Computed values

rhombohedral LaIrCuZn (R3m)
functional: HSE06
conventional cell volume (hexagonal axes, 12 atoms): 240.8 Å³

CuPt-ordered In2AsSb (R3m)
functional: PBEsol
conventional cell volume (hexagonal axes): 376.7 Å³
number of formula units Z: 3

Ti2ZnN (P63/mmc)
functional: r²SCAN
conventional cell volume: 104.0 Å³
number of atoms in the cell: 8

YAgAu2 (I4/mmm)
functional: r²SCAN
conventional cell volume: 161.8 Å³
number of formula units Z: 2

rock-salt scandium bismuthide (Fm-3m)
functional: revTPSS
conventional cell volume (Z = 4): 213.1 Å³

hexagonal AlAuB4 (P6/mmm)
functional: WC
conventional cell volume: 56.64 Å³
number of atoms in the cell: 6

rhombohedral RbPt2Te3 (R-3m)
functional: r²SCAN+rVV10
conventional cell volume (hexagonal axes, 36 atoms): 1103 Å³
volume per atom: 30.65 Å³

C15 ZrV2
functional: r²SCAN
conventional cell volume (Z = 8): 408.5 Å³

monoclinic TiPt2S3Se3 (Cm)
functional: r²SCAN+D3(BJ)
conventional cell volume: 369.1 Å³
number of formula units Z: 2
volume per atom: 20.51 Å³

orthorhombic CsHgZn3As3 (Pmm2)
functional: r²SCAN
conventional cell volume (Z = 1): 197.9 Å³

TiZrCoSi2 (F222)
functional: PBEsol
remark: doubtful: it relaxed to a cell whose proportions differ from the given one's by over 8%
conventional cell volume: 299.1 Å³
number of formula units Z: 4
volume per atom: 14.95 Å³

Ti3Ni3Sb4 (I-43d)
functional: r²SCAN
conventional cell volume: 698.0 Å³
number of atoms in the cell: 40

orthorhombic TaVAsP (Imm2)
functional: PBE
conventional cell volume (8 atoms): 125.4 Å³

rhombohedral NbSeS (R3m)
functional: rev-vdW-DF2
conventional cell volume (hexagonal axes, 9 atoms): 185.9 Å³

Bi2Te3-type indium(III) telluride
functional: PBE+D3(BJ)
conventional cell volume (hexagonal axes, Z = 3): 449.8 Å³
volume per atom: 29.98 Å³

Ba2SrFe2SnO9 (P-3m1)
functional: HSE06
conventional cell volume: 188.4 Å³
number of atoms in the cell: 15
volume per atom: 12.56 Å³

tetragonal CaLa5S8 (I-4)
functional: r²SCAN+SOC
conventional cell volume (28 atoms): 666.6 Å³

rhombohedral YMn2NbO6 (R3)
functional: r²SCAN
conventional cell volume (hexagonal axes): 367.8 Å³
number of atoms in the cell: 30

YWN3 (Cmcm)
functional: HSE06
conventional cell volume: 270.9 Å³
number of atoms in the cell: 20

monoclinic FePdAs2Se2 (P2_1)
functional: PBEsol
conventional cell volume (Z = 2): 199.9 Å³

trigonal Sn2GeSeTe2 (P3m1)
functional: PBEsol
conventional cell volume: 167.1 Å³
number of formula units Z: 1

tetragonal TaAu2 (I4/mmm)
functional: r²SCAN
conventional cell volume: 104.4 Å³
number of atoms in the cell: 6

rock-salt sodium bromide
functional: PET-OMAD-S (machine-learned potential)
conventional cell volume (8 atoms): 208.9 Å³
volume per atom: 26.11 Å³

tetragonal HfZrSiGeO8 (I-4m2)
functional: RPBE
conventional cell volume: 284.4 Å³
number of formula units Z: 2